LiCa₃Al₆O₁₂ (Cmm2) | r2SCAN meta-GGA | fraction of the positive contribution to thermal expansion canceled by modes with negative Grüneisen parameters at 300 K (r2SCAN) 25 % | fully quasi-harmonic mean linear thermal expansivity at T = 300 K computed with r2SCAN 4.4 10⁻⁶/K